First-principles data

a learned potential, harmonic, on a structure that the potential relaxed and DFT didn't run on Y4CN [C2/m] finished: ω_upper/ω_lower of the lowest phonon gap (MLIP, 1 if none) = 1.41, zero-point energy from a machine-learned potential = 43.5 meV per atom, S_vib (298 K, MLIP) = 162.0 J/(mol K)
a learned potential, harmonic, on a structure that the potential relaxed and DFT didn't run on L21 TiFe2Si finished: ω_upper/ω_lower of the lowest phonon gap (MLIP, 1 if none) = 1, zero-point energy from a machine-learned potential = 53.6 meV per atom, S_vib (298 K, MLIP) = 78.4 J/(mol K)
PET-MAD, harmonic, on a structure that the potential relaxed and DFT didn't run on NbCo2Si [P63/mmc] finished: ω_upper/ω_lower of the lowest phonon gap (MLIP, 1 if none) = 1.27, zero-point energy from a machine-learned potential = 43.7 meV per atom, S_vib (298 K, MLIP) = 100.8 J/(mol K)
a learned potential, harmonic, on a structure that the potential relaxed and DFT didn't run on CuBaSi [P63/mmc] finished: ω_upper/ω_lower of the lowest phonon gap (MLIP, 1 if none) = 1.15, zero-point energy from a machine-learned potential = 25.9 meV per atom, S_vib (298 K, MLIP) = 115.8 J/(mol K)
PET-MAD, harmonic, on a structure that the potential relaxed and DFT didn't run on Sc2CuTe2F4 [C2/m] finished: ω_upper/ω_lower of the lowest phonon gap (MLIP, 1 if none) = 1.05, zero-point energy from a machine-learned potential = 39.2 meV per atom, S_vib (298 K, MLIP) = 288.9 J/(mol K)
PET-MAD, harmonic, on a structure that the potential relaxed and DFT didn't run on TiZr2N4 [Pnma] finished: ω_upper/ω_lower of the lowest phonon gap (MLIP, 1 if none) = 1, zero-point energy from a machine-learned potential = 71.9 meV per atom, S_vib (298 K, MLIP) = 116.2 J/(mol K)
PET-MAD, harmonic, on a structure that the potential relaxed and DFT didn't run on Pt2Ir3P2 [Cmcm] finished: ω_upper/ω_lower of the lowest phonon gap (MLIP, 1 if none) = 1.44, zero-point energy from a machine-learned potential = 34.8 meV per atom, S_vib (298 K, MLIP) = 229.6 J/(mol K)
PET-OMat, harmonic, on a structure that the potential relaxed and DFT didn't run on Ni2TeS2 [P3] finished: ω_upper/ω_lower of the lowest phonon gap (MLIP, 1 if none) = 1, zero-point energy from a machine-learned potential = 38.8 meV per atom, S_vib (298 K, MLIP) = 147.0 J/(mol K)
PET-MAD, harmonic, on a structure that the potential relaxed and DFT didn't run on NiHfAs2 [Pbam] finished: ω_upper/ω_lower of the lowest phonon gap (MLIP, 1 if none) = 1, zero-point energy from a machine-learned potential = 29.9 meV per atom, S_vib (298 K, MLIP) = 134.8 J/(mol K)
PET-OMat, harmonic, on a structure that the potential relaxed and DFT didn't run on GaMoLa [Pmmn] finished: ω_upper/ω_lower of the lowest phonon gap (MLIP, 1 if none) = 1, zero-point energy from a machine-learned potential = 23.3 meV per atom, S_vib (298 K, MLIP) = 122.7 J/(mol K)
PET-MAD, harmonic, on a structure that the potential relaxed and DFT didn't run on Y2ZrGeTe6 [Fdd2] finished: ω_upper/ω_lower of the lowest phonon gap (MLIP, 1 if none) = 1.08, zero-point energy from a machine-learned potential = 19.2 meV per atom, S_vib (298 K, MLIP) = 456 J/(mol K)